Computed values

Ge3Ni2 in #164; r2SCAN meta-GGA (remark: doubtful: it relaxed to a cell whose proportions differ from the given one's by over 8%); unit cell volume (Z = 1): 73.23 Å³; volume per atom: 14.65 Å³
ScSeI in Pmmn; vdW-DF-cx; unit cell volume (Z = 2): 180.1 Å³; volume per atom: 30.01 Å³
IPPbSr in #25; PET-OMAD-S+D3(BJ) (machine-learned potential); unit cell volume: 165.3 Å³; number of atoms in the cell: 4
rhombohedral potassium niobate; MACE-MPA-0+D3(BJ) (machine-learned potential); unit cell volume (hexagonal axes): 200.4 Å³; number of formula units Z: 3
Ag2CuIn in #156; PET-OMAD-S (machine-learned potential); unit cell volume (12 atoms): 206.1 Å³
InKSe2 in #122; PET-OMat-S (machine-learned potential); volume of the conventional unit cell (16 atoms): 554.1 Å³
Mg5STe4 in #44; DFT (PBEsol); volume of the unit cell: 616.7 Å³; number of formula units Z: 2; volume per atom: 30.83 Å³
W2Nb3C5 in P-6m2; DFT-LDA; cell volume V: 108.5 Å³; number of atoms in the cell: 10
Ge4IrRu in #123; DFT (PBEsol); conventional cell volume: 101.9 Å³; number of atoms in the cell: 6
pyrochlore Lu2Zr2O7 in Fd-3m; r2SCAN meta-GGA; volume of the conventional unit cell (88 atoms): 1129 Å³; volume per atom: 12.83 Å³
O5Pd2TiTl in #47; r2SCAN meta-GGA; volume of the conventional unit cell (Z = 4): 462.2 Å³
Li4S6SiSn in #1; r2SCAN meta-GGA; unit cell volume: 249.0 Å³; number of formula units Z: 1; volume per atom: 20.75 Å³
dipotassium diselenide in #71; WC; cell volume (8 atoms): 286.7 Å³
Hf2Zr3N5 in I4/mmm; MACE-MPA-0 (machine-learned potential); volume of the conventional unit cell (20 atoms): 240.2 Å³
PPtSb in #61; HSE06+D3; unit-cell volume (Z = 8): 442.8 Å³; volume per atom: 18.45 Å³
Ca2Mn3O8 in #12; PET-OMat-S (machine-learned potential) (remark: not the ground state); unit cell volume (26 atoms): 312.3 Å³
NaTl in Fd-3m; PBE+D3(BJ); volume of the unit cell: 415.7 Å³; number of formula units Z: 8; volume per atom: 25.98 Å³
AlK2NaP2 in #72; r2SCAN meta-GGA; unit cell volume: 604.1 Å³; number of atoms in the cell: 24
wurtzite magnesium telluride; BLYP; volume of the conventional unit cell (Z = 2): 144.7 Å³; volume per atom: 36.19 Å³
Cd4S3Te in P3m1; PET-MAD-S 1.6 (machine-learned potential); unit cell volume: 220.3 Å³; number of atoms in the cell: 8
AlGaIn3N8Sc3 in #8; PET-OMAD-S (machine-learned potential); unit-cell volume: 355.5 Å³; number of formula units Z: 2; volume per atom: 11.11 Å³
Lu in P63/mmc; r2SCAN meta-GGA; unit cell volume (2 atoms): 58.74 Å³
B2NSb in #187; DFT-LDA; cell volume: 58.05 Å³; number of formula units Z: 1; volume per atom: 14.51 Å³
HfZrAg in P4/mmm; DFT (PBEsol); unit cell volume: 121.3 Å³; number of formula units Z: 2; volume per atom: 20.21 Å³